First-principles data

At the DFT (r2SCAN) level, the zirconium titanium silver carbide Zr2TiAgC [P4/mmm, No. 123] shows a mean atoms-in-molecules (AIM) basin volume for Zr of 15.2 Å3, a mean atoms-in-molecules (AIM) basin volume for Ti of 12.2 Å3, a mean atoms-in-molecules (AIM) basin volume for Ag of 29.2 Å3 and a mean atoms-in-molecules (AIM) basin volume for C of 14.7 Å3. At the r2SCAN+U level, the strontium iron iridium oxide Sr4Fe3IrO12 [P4/m, No. 83] shows a mean atoms-in-molecules (AIM) basin volume for Sr of 15.4 Å3, a mean atoms-in-molecules (AIM) basin volume for Fe of 7.1 Å3, a mean atoms-in-molecules (AIM) basin volume for Ir of 10.3 Å3 and a mean atoms-in-molecules (AIM) basin volume for O of 12.2 Å3. According to DFT (r2SCAN), the magnesium zirconium carbide MgZr3C [Cmcm, No. 63] has a mean atoms-in-molecules (AIM) basin volume for Mg of 12.2 Å3, a mean atoms-in-molecules (AIM) basin volume for Zr of 22.6 Å3 and a mean atoms-in-molecules (AIM) basin volume for C of 17.0 Å3. According to DFT (r2SCAN), the zirconium nickel copper phosphide Zr4NiCuP2 [Pm, No. 6] has a mean atoms-in-molecules (AIM) basin volume for Zr of 14.9 Å3, a mean atoms-in-molecules (AIM) basin volume for Ni of 17.5 Å3, a mean atoms-in-molecules (AIM) basin volume for Cu of 17.6 Å3 and a mean atoms-in-molecules (AIM) basin volume for P of 20.2 Å3. At the DFT (r2SCAN) level, the scandium tin carbide Sc6Sn2C [Fm-3m, No. 225] shows a mean atoms-in-molecules (AIM) basin volume for Sc of 13.8 Å3, a mean atoms-in-molecules (AIM) basin volume for Sn of 41.0 Å3 and a mean atoms-in-molecules (AIM) basin volume for C of 17.5 Å3. At the DFT (r2SCAN) level, the lanthanum gallium germanide La3Ga4Ge2 [C2/m, No. 12] shows a mean atoms-in-molecules (AIM) basin volume for La of 24.0 Å3, a mean atoms-in-molecules (AIM) basin volume for Ga of 22.0 Å3 and a mean atoms-in-molecules (AIM) basin volume for Ge of 25.9 Å3. At the DFT (r2SCAN) level, the molybdenum rhodium boride MoRh2B4 [Immm, No. 71] shows a mean atoms-in-molecules (AIM) basin volume for Mo of 11.4 Å3, a mean atoms-in-molecules (AIM) basin volume for Rh of 12.9 Å3 and a mean atoms-in-molecules (AIM) basin volume for B of 6.9 Å3. At the DFT (r2SCAN) level, Nd2Fe15Co2 [R-3m] shows a mean atoms-in-molecules (AIM) basin volume for Nd of 18.4 Å3, a mean atoms-in-molecules (AIM) basin volume for Fe of 13.6 Å3 and a mean atoms-in-molecules (AIM) basin volume for Co of 13.0 Å3.